{"compound": "alpha-Al2O3", "system": "Cu–C complex (Cu_i–C_O)", "method": "HSE06", "remark": "a level of C_O–Cu_i may be missing", "metastable transition level above valence band (+2/+1) [eV]": 2.40, "metastable transition level below conduction band (+2/+1) [eV]": 5.70}